Calculated properties

## body-centered tetragonal ZnO
vdW-DF results
cell volume (Z = 4): 107.2 Å³